First-principles data

According to DFT (LDA), SnZrS3Te (space group P3m1) has a unit cell volume of 281.2 Å³ and a number of atoms in the cell of 12.
According to DFT (LDA), BiSbSe3 (space group Cm) has a cell volume V of 523.7 Å³ and a number of atoms in the cell of 20.
According to DFT (PBEsol), AlIn2P2Sb (space group P-3m1) has a cell volume V (6 atoms) of 126.5 Å³.
According to DFT (r2SCAN), Ni3Mo (space group Pm-3n) has a volume of the unit cell (Z = 2) of 94.00 Å³.
At the PET-MAD-S 1.6 (machine-learned potential) level, Sn2Au4SrBa3 (space group C2) shows a cell volume V (20 atoms) of 593.4 Å³.
At the PBE+rVV10L level, niobium carbide (space group P-6m2) shows a cell volume V (2 atoms) of 23.10 Å³.
According to DFT (PBEsol), TaWIrNi5 (space group Amm2) has a unit cell volume (16 atoms) of 196.0 Å³.
According to hybrid DFT (HSE06), ZnRhLa2C (space group P4/mmm) has a unit cell volume (Z = 1) of 110.9 Å³ and a volume per atom of 22.19 Å³.
At the DFT (r2SCAN) level, calcium scandium silicate garnet shows a volume of the conventional unit cell of 1835 Å³ and a number of atoms in the cell of 160.
According to DFT (r2SCAN), RuTe8S7O32 (space group P1) has a cell volume (Z = 1) of 739.2 Å³ and a volume per atom of 15.40 Å³.
At the PET-OMat-S (machine-learned potential) level, Ni2GeSi (space group Pmn21) shows a cell volume V of 102.9 Å³ and a number of formula units Z of 2.
At the PBE0 level, VCo3 (space group P63/mmc) shows a volume of the conventional unit cell of 301.2 Å³ and a number of formula units Z of 6.
According to MACE-MPA-0+D3(BJ) (machine-learned potential), WMoS4 (space group Pmma) has a volume of the unit cell of 215.6 Å³ and a number of formula units Z of 2.
According to DFT (r2SCAN), BeNb (space group Cmcm) has a unit cell volume (Z = 4) of 106.4 Å³.
According to DFT (PBE), SnTaCa2O6 (space group P4/mmm) has a volume of the unit cell (Z = 1) of 137.5 Å³.
At the DFT (r2SCAN) level, Ni2GaGe3 (space group C2221) shows a volume of the unit cell (24 atoms) of 348.0 Å³.